First-principles data

Ti3N5 in P4/nmm, #129 by DFT (r2SCAN) => E_f -1.39 eV per atom
BaLa3Se4 in Cmmm, #65 by r2SCAN+rVV10 => E_f -2.27 eV per atom
TbB3O6 in C2/c, #15 by DFT (r2SCAN) => E_f -2.98 eV per atom
SrAuZn2Sn in I4mm by hybrid DFT (HSE06) => E_f -0.46 eV per atom
RbSr2BiO5 in Immm, #71 by DFT (r2SCAN) => E_f -2.11 eV per atom
NiPd6In5 in Immm, #71 by DFT (r2SCAN) => E_f -0.47 eV per atom
Tl4GeCl6 in Cc, #9 by r2SCAN+rVV10 => E_f -1.11 eV per atom
PtIn10Se10 in Pbam, #55 by r2SCAN+rVV10 => E_f -0.62 eV per atom